{"compound": "MnBr₂", "space_group": "P-3m1", "method": "DFT (LDA)", "spin moment of manganese [Bohr magnetons]": 4.22, "measured": "ordered moment 5 μB (CdI2 type, for Mn)"}